Computed values

formula  case  theory  remark  highest stable charge state q_max [e]  lowest stable q [e]
4H-SiC  defect pair of an interstitial H atom and vanadium on the Si site  HSE06  shallow levels aren't counted  2  -2